DFT results

Calculations on HfCuSiAs in P4/nmm, #129 with r2SCAN meta-GGA yield a percent expansion of the a axis for 1% volume expansion of 0.27 and a percentage lattice strain Δc/c at 1% volume dilatation of 0.46.